{"formula": "In9Co4Sc11", "sg": "Cmmm, no. 65", "xc": "r²SCAN", "energy above hull [meV/atom]": 0.0, "cohesive energy [eV/atom]": 4.03, "states at Fermi level [per eV per atom]": 0.52, "unenhanced Sommerfeld coefficient [mJ/(mol K²)]": 29.3, "density [g/cm³]": 6.10}
{"formula": "Ti12Sb3Te", "sg": "Pmmm", "xc": "r²SCAN", "energy above hull [meV/atom]": 18, "cohesive energy [eV/atom]": 4.56, "states at Fermi level [per eV per atom]": 0.74, "unenhanced Sommerfeld coefficient [mJ/(mol K²)]": 28.0, "density [g/cm³]": 6.24, "formation energy with spin-orbit coupling [eV/atom]": -0.423}